Computed values

r²SCAN gives dilute-limit Mn incorporation in CrGeNb (P-62m) (remark: it replaces Cr) a heat of solution at saturation of -0.10 eV, a change of volume of 0.1 Å³ per solute atom and a solute moment of 3.4 μB. HSE gives the point defect Se_N in α-gallium nitride (remark: further charges may be stable) a transition level below conduction band (+1/0) of 0.03 eV. r²SCAN predicts that Ba2RhTaO6 (P63/mmc) (remark: without LO-TO splitting) has a top optical phonon of 847 cm⁻¹. r²SCAN+rVV10 predicts that potassium pyruvate (P21/c) has an energy above hull of 174 meV/atom, a cohesive energy of 4.86 eV/atom and a density of 1.74 g/cm³. r²SCAN+U and HSE06 predicts that BaCrLaO4 (I4mm) has a largest longitudinal e of 0.79 C/m², a largest longitudinal d of 5.7 pC/N, a largest shear d of 14.4 pC/N, a size of hydrostatic d of 0.9 pC/N, a largest longitudinal g of 25.9 mV m/N and a largest thickness coupling k2 of 1.2 %. r²SCAN predicts that Cu2Pt3 (R-3m) (remark: metallic, and in good metals electrons carry most of the heat) has a bulk over shear modulus of 2.95, a longitudinal sound speed of 4.43 km/s, a transverse sound speed of 2.14 km/s, a mean sound speed of 2.40 km/s, a Debye temperature of 297 K and a minimum lattice thermal conductivity of 0.84 W/(m K). r²SCAN gives Eu2F8Ra (C2/m) an electrons per atom (filled shells, Eu 5d) of 0.9, a band centre from the valence band top (filled shells, Eu 5d) of -3.32 eV, an electrons per atom (filled shells, Eu 4f) of 6.1, a band centre from the valence band top (filled shells, Eu 4f) of -0.54 eV, an electrons per atom (filled shells, F 2p) of 5.6 and a band centre from the valence band top (filled shells, F 2p) of -2.50 eV. r²SCAN with HSE06 band edges gives a largely disordered CaPd gate electrode on amorphous alumina (remark: a learned potential made the glass; doubtful) a hole barrier of 4.926 eV. r²SCAN predicts that amorphous Co0.9Zr0.1 (remark: a learned potential made the glass; this method failed its lab check) has a vibrational thermal conductivity at 300 K of 0.88 W/(m K). GGA-PBEsol gives As2LuO8Sc (I-4) a mean electronic relative permittivity of 4.445, a long-wavelength refractive index (mean over directions) of 2.108 and a birefringence (extraordinary less ordinary index) of -0.061. r²SCAN predicts that Ni9SnZr2 (P4/mmm) (remark: metallic, and in good metals electrons carry most of the heat) has a bulk over shear modulus of 2.05, a longitudinal sound speed of 5.84 km/s, a transverse sound speed of 3.17 km/s, a mean sound speed of 3.54 km/s, a Debye temperature of 452 K and a minimum lattice thermal conductivity of 1.2 W/(m K). r²SCAN+rVV10 gives amorphous Si0.52B0.36Sr0.12O1.7 (remark: a learned potential made the glass) a longitudinal speed of sound of 4.76 km/s and a transverse speed of sound of 2.79 km/s. GGA-PBEsol gives Al3La2Pt (R-3m) an energy of formation of -0.73 eV per atom. r²SCAN gives Al8Ba3Y (R3m) a mean Bader charge (Ba) of 0.93 e, a mean Bader charge (Y) of 1.46 e and a mean Bader charge (Al) of -0.53 e. r²SCAN predicts that Fe2NiTa (P4/mmm) has a colour CIELAB (L*) of 81, a colour CIELAB (a*) of -4, a colour CIELAB (b*) of 0.00 and a colour CIELAB (C*) of 4. optB88-vdW predicts that AsB2In2N2Sb (Cm) (remark: doubtful: it includes the strain energy of another functional's geometry) has an energy of formation of 0.03 eV per atom. r²SCAN+rVV10 gives GeS6Sn4 (Cc) a volume of 27.9 Å³ per atom. r²SCAN gives VZn8 (I4/mmm) an elastic constant (C11) of 148 GPa, an elastic constant (C12) of 50.2 GPa, an elastic constant (C13) of 83.2 GPa, an elastic constant (C33) of 138 GPa, an elastic constant (C44) of 60.5 GPa and an elastic constant (C66) of 38.5 GPa. r²SCAN and r²SCAN+rVV10 predicts that arsenic pentasulfide (Fdd2) (remark: signs depend on the cell's orientation) has a Pockels coefficient (r51) of -5.33 pm/V, a Pockels coefficient (r13) of -4.97 pm/V, a Pockels coefficient (r33) of -2.12 pm/V, a Pockels coefficient (r42) of 0.30 pm/V and a Pockels coefficient (r23) of 0.12 pm/V. r²SCAN+U gives K2NaFeO3 (Cmme) a volume of 16.2 Å³ per atom. PBEsol + SOC gives Th3P4-type La3Te4 a plasma energy of 2.1 eV, a root mean square Fermi speed of 0.23 ×10⁶ m/s, a coupling weighted logarithmic mean phonon energy of 10 meV, a coupling weighted root mean square phonon energy of 11 meV, a lambda times mean square phonon energy of 79 meV² and a phonon energy below which half of lambda lies of 10 meV. r²SCAN+U gives BaMnNa2O8P2 (P-3m1) a density of 3.97 g/cm³ and an energy above competing phases of 2 meV/atom. r²SCAN gives AgAl7La2 (P4mm) a nearest neighbours (Ag–Al) of 2.54 Å, a nearest neighbours (Al–Al) of 2.55 Å and a nearest neighbours (La–Al) of 3.28 Å. r²SCAN predicts that BiBrMgS2 (C2/m) has a calculated band gap of 2.64 eV. r²SCAN+rVV10 gives Cu3Au-type NbIr3(110) on top of indium monoselenide (0001) (P63/mmc) (remark: this method failed a lab check: work of separation) a work of separation of 1.26 J/m². r²SCAN+rVV10 predicts that CsLiZn2Cl6 (C2/c) has a field gradient Vzz (Cs) of 2.42 ×10²¹ V/m², a field gradient's asymmetry (Cs) of 0.57, a quadrupole coupling size (Cs) of 0.201 MHz, a highest NQR line (Cs) of 0.042 MHz, a field gradient Vzz (Li) of 0.119 ×10²¹ V/m² and a field gradient's asymmetry (Li) of 0.93. r²SCAN gives tricalcium silicate (P63mc) an elastic constant (C11) of 211 GPa, an elastic constant (C12) of 82.0 GPa, an elastic constant (C13) of 61.1 GPa, an elastic constant (C33) of 141 GPa and an elastic constant (C44) of 49.5 GPa. r²SCAN+rVV10 with HSE06 band edges gives the point defect Br_S in NbS4 (C2/c) (site 8f at 0.01 0.15 0.02, in the growth that favours it most) (remark: further charges may be stable) a formation energy with Fermi level at valence band top (charge 0) of 1.73 eV and a formation energy with Fermi level at valence band top (charge -1) of 1.94 eV. rev-vdW-DF2 gives CSe (P213) a lowest optical phonon at the zone centre (negative if imaginary) of 45.58 cm⁻¹. r²SCAN with HSE06 band edges predicts that the point defect P_S in hexagonal gallium(III) sulfide (site 6a at 0.0 0.35 0.87, in the growth that favours it most) has a formation energy with Fermi level at valence band top (charge +1) of 1.13 eV, a formation energy with Fermi level at valence band top (charge 0) of 1.33 eV and a formation energy with Fermi level at valence band top (charge -1) of 2.18 eV. r²SCAN predicts that LaRuRhGa2 (I-4m2) has an interband ε2 (3 eV) of 12 and an interband ε2 (5 eV) of 7.8. r²SCAN+rVV10 with HSE06 band edges gives N on Te's site in SrCa3Te4 (Cmmm) (site 4i at 0 0.25 0, in the growth that favours it most) a formation energy with Fermi level in mid gap of 2.17 eV.